- full-Heusler Co2FeSi(110) on tetragonal InGaP2(100) [zincblende (110)]: r2SCAN+rVV10 (remark: this method failed a lab check: work of separation) work per unit area to separate the interface into two free surfaces 2.27 J m-2